[r2SCAN+rVV10] C49 ZrSi2(010) grown on tetragonal WO3(001) (remark: this method failed a lab check: work of separation): W_sep = 2.19 J/m^2
[r2SCAN+rVV10] trigonal BaMg2As2(0001) grown on tetragonal MgSiAs2(100): W_sep = 1.24 J/m^2, minimum interfacial distance = 2.28 Å, interface dipole barrier = -1.05 eV
[r2SCAN+rVV10] cubic RuAl(110) grown on β-Ta2N(10-10): W_sep = 4.36 J/m^2, minimum interfacial distance = 2.20 Å, ΔΦ (RuAl relative to Ta2N) = 0.534 eV
[r2SCAN+rVV10] Fe(110) bonded to LaAlO3(11−20) (remark: this method failed a lab check: a work of adhesion's change between two substrates): W_sep = 1.77 J/m^2, adhesion work (no more than twice the surface energy of the metal) = 1.77 J/m^2, contact angle (CA) = 112 degrees
[r2SCAN+rVV10] B2 VTc(110) grown on rhombohedral InF3(10-14) (remark: this method failed a lab check: work of separation): W_sep = 2.46 J/m^2
[r2SCAN+rVV10] P42/mnm RuO2(110) on Immm Na2PtO2(010) (remark: this method failed a lab check: work of separation): W_sep = 1.39 J/m^2
[r2SCAN+rVV10] A15 Nb3Au(111) grown on pyrochlore Bi2Ir2O7(111): W_sep = 3.99 J/m^2, minimum interfacial distance = 1.91 Å, ΔΦ (Nb3Au relative to Bi2Ir2O7) = -1.82 eV
[r2SCAN+rVV10] P21/m Zn3Mo2O9(001) on I4/mmm Ba4Sb2O(001): W_sep = 1.13 J/m^2, minimum interfacial distance = 2.53 Å, interface dipole barrier = -0.342 eV
[r2SCAN+rVV10] bcc V(100) grown on tetragonal TaTe4(100): W_sep = 2.41 J/m^2, minimum interfacial distance = 2.56 Å, ΔΦ (V relative to TaTe4) = -1.12 eV
[r2SCAN+rVV10] Fm-3m Au(111) on Fm-3m K2PtCl6(111) (remark: this method failed a lab check: work of separation): W_sep = 0.472 J/m^2
[r2SCAN+rVV10] P4/mbm Nb3Si2(100) on P63/mcm Zr5Al3C(10-10): W_sep = 3.33 J/m^2, minimum interfacial distance = 2.38 Å, ΔΦ (Nb3Si2 relative to Zr5Al3C) = -1.22 eV
[r2SCAN+rVV10] δ-NbN(100) grown on trigonal Ge2Sb2Te5(0001) (remark: this method failed a lab check: work of separation): W_sep = 0.71 J/m^2
[r2SCAN+rVV10] hexagonal V2AlC(0001) grown on D022 NbGa3(101): W_sep = 4.40 J/m^2, minimum interfacial distance = 2.43 Å, ΔΦ (V2AlC relative to NbGa3) = 0.33 eV
[r2SCAN+rVV10] Im-3m Na(110) on Ia-3 Gd2O3(110) (remark: this method failed a lab check: work of separation): W_sep = 0.71 J/m^2
[r2SCAN+rVV10] tetragonal InGaP2(100) [zincblende (110)] grown on antifluorite K2Te(110): W_sep = 0.63 J/m^2, minimum interfacial distance = 2.93 Å, interface dipole barrier = 1.71 eV
[r2SCAN+rVV10] rhombohedral CaPtF6(01-12) grown on monoclinic As2Te3(001): W_sep = 0.19 J/m^2, minimum interfacial distance = 2.71 Å, interface dipole barrier = 0.51 eV